DFT results

C12H12Dy2N2O16 in #2, (100) slab, terminated by H (out of CH) over H (out of HN), H, a half layer of O, N (out of HN), C, C, CHO (out of CH2O) and 2 O, from the bulk band edges | r²SCAN+rVV10 (remark: 4f levels left out) | surface electron affinity: 2.2 eV
HfCo2Au in #123 | r2SCAN | Co quadrupolar coupling constant C_Q (absolute value): 10.5 MHz | Co NQR frequency ν_NQR (highest line): 2.25 MHz
Ru4CoIr7 in #5, uniaxially strained by -1.2% along [010] | HSE06 | average DOS within approximately ±0.4 eV of the Fermi level: 0.685 states/eV per atom | E_strain: 4.067 meV per atom | stress along the uniaxial loading direction (positive for tension): -8.340 GPa
Li8GeO6 in #185 | r2SCAN | frequency of the strongest Raman-active phonon: 766 cm⁻¹ | strongest Raman peak area as % of total spectral area: 40 | scattering efficiency of the strongest Raman-active phonon: 53 ×10⁻⁹ per cm per sr | total Raman scattering efficiency: 130 ×10⁻⁹ per cm per sr | average electronic permittivity ε_el: 2.76
SrAu3Ga in P63/mmc | r2SCAN | main component V_zz of the EFG tensor at Sr: -3.00 ×10²¹ V/m² | η_Q(Sr): 0.00 | Sr quadrupolar coupling constant C_Q (absolute value): 22.2 MHz | Sr NQR frequency ν_NQR (highest line): 3.69 MHz | main component V_zz of the EFG tensor at Ga: 2.80 ×10²¹ V/m² | η_Q(Ga): 0.00
CaF2 in Fm-3m, La on Ca's site next to Y on Ca's site | r2SCAN (remark: the host may rearrange around La_Ca–Y_Ca(0)) | donor level (+1/0) above E_v: 6.87 eV
LaIrBr in #164 | r²SCAN+rVV10 | Drude plasma frequency: 1.07 eV | v_F,rms: 2.25 ×10⁵ m/s | interconnect figure of merit ρλ: 109 ×10⁻¹⁶ Ω m² | ω_p,min: 0.47 eV | largest intraband plasma frequency: 1.27 eV | ρλ product along the best axis: 76.9 ×10⁻¹⁶ Ω m²
Eu2In in Pnma | r2SCAN | logarithmic volume derivative of the magnetic moment: 0.04 | hydrostatic bulk modulus: 25.0 GPa
La2ZnPdO6 in #14 | r2SCAN | pressure derivative of the band gap: 19.8 meV/GPa | calculated band gap volume deformation potential: -3.13 eV | calculated direct-gap volume deformation potential a_V: -3.17 eV | hydrostatic bulk modulus: 158 GPa
PbIr2O6 in #162 | r2SCAN | abs(m_spin) on Ir (SOC): 0.00 μ_B | net spin moment μ_S from a spin-orbit calculation: 0.00 μB per formula unit
Ti0.25V0.75O2 in #12, disordered solid solution | HSE06 | calculated band-gap energy: 1.9 eV
AgTl3Te2 in #14, neutral tellurium antisite on the thallium site (8-fold site), 24-atom cell, μ_i = μ_i(pure element) | HSE06 (remark: doubtful: it includes the strain energy of another functional's geometry) | formation energy: 1.4 eV
MnFe3Rh12 in #123 | r2SCAN | Fe–Rh nearest-neighbor distance: 2.66 Å | first-neighbor distance r(Rh–Rh): 2.66 Å | Mn–Rh nearest-neighbor distance: 2.68 Å
K2SrOsO5 in #71 | r2SCAN | Néel transition temperature: 71 K | T_MF: 509 K | θ_CW: -470 K | width of the magnon spectrum: 178 meV | spin-wave velocity along the fastest direction: 100 km/s
Sc3Hf2ZrN6 in #12 | r2SCAN | electronic DOS at the Fermi energy: 0.23 per eV per atom
MgPd5Zn2 in #139 | GAM | calculated band-gap energy: 0.0 eV
In18.9Hf11.3Ga7.5O62.3 glass | r²SCAN+rVV10 (remark: a learned potential made the glass; this method failed its lab check; its conductivities tend to be low) | κ_AF(600 K): 0.879 W/m·K
RbGeBr3 (rubidium germanium tribromide) in #160 | r²SCAN+rVV10 | energy above the hull (EAH): 20 meV per atom | energy of cohesion: 3.04 eV per atom | density: 3.93 g/cc
MoPdAu in #107 | r2SCAN | ε_1 at 633 nm: -10 | imaginary part of the relative permittivity at 633 nm: 19
BeS (beryllium sulphide) in #160, beryllium monovacancy, Wyck. 3a, frac. coords. 0 0 0.68 | r²SCAN with HSE06 band edges (remark: further charges may be stable) | PL FWHM (300 K, electron capture, initial charge -1): 0.43 eV
BaAuZn2P in I4mm | r2SCAN | interband part of Im ε(ω) at a photon energy of 3 eV: 15 | interband part of Im ε(ω) at a photon energy of 5 eV: 6.4
SbTeS glass (atomic ratio Sb:Te:S = 53:28:19) | r²SCAN+rVV10 (remark: a learned potential made the glass) | density: 5.48 g/cc
Pt12In3Sb in #123 | r2SCAN | 400–700 nm absorption cross section per volume of a sphere in water in the small-particle limit: 10 μm²/μm³ | 700–1350 nm absorption cross section per volume of a sphere in water in the small-particle limit: 2.5 μm²/μm³
NbRh2Zn in #59 | r2SCAN | reflectance at 450 nm: 57 % | reflectance at 550 nm: 57 % | reflectance at 633 nm: 56 % | reflectance at 650 nm: 56 %
RbCa3FeTa3O13 in #4 | HSE06 | calculated minimum direct band gap: 2.23 eV
melilite-type Pr2Be2GeO7, (201) slab, terminated by a half layer of O over a half layer of O and O, from the bulk band edges | r2SCAN (remark: 4f levels left out) | surface electron affinity: 1.3 eV
FrLi2H3 in #63 | r2SCAN | electron effective mass m*: 0.46 mₑ
PbI2 (lead diiodide) in #186 | r²SCAN+rVV10 shifted to the HSE06 gap | threshold energy for direct absorption of 1 per micrometer: 3.25 eV | calculated optical absorption onset relative to E_g: 0.32 eV | threshold energy for direct absorption of 10 per micrometer: 3.73 eV | direct absorption coefficient at 589 nm: 0.00 per μm | maximum theoretical PV efficiency for a 0.5-micrometer-thick absorber (direct absorption only): 3.1 %
Ba2NiO4 in #139 | r²SCAN+U | unscreened Drude plasma energy: 2.27 eV | minimum Drude plasma frequency over polarization directions: 1.50 eV | lowest plasmon excitation energy: 19.67 eV | solar-weighted absorptance of an optically thick sample: 72 % | T_vis of a 10 nm film: 67 % | width of the hyperbolic frequency range: 0.01 eV
La2CrIr3P4 in #115, neutral lanthanum monovacancy, supercell of 30 atoms | PBEsol (remark: not the ground state; doubtful) | net spin magnetisation per cell: 5.741 μ_B
InWOF2 in P4/mmm | r²SCAN+U | calculated minimum direct band gap: 0.63 eV | calculated SOC-corrected band gap: 0.42 eV
Ti3Ir3Ge2Si in #189 | r2SCAN | interband part of Im ε(ω) at a photon energy of 0.5 eV: 51 | interband part of Im ε(ω) at a photon energy of 0.75 eV: 36 | interband part of Im ε(ω) at a photon energy of 1 eV: 25 | interband part of Im ε(ω) at a photon energy of 1.25 eV: 25 | interband part of Im ε(ω) at a photon energy of 1.5 eV: 24 | interband part of Im ε(ω) at a photon energy of 2 eV: 24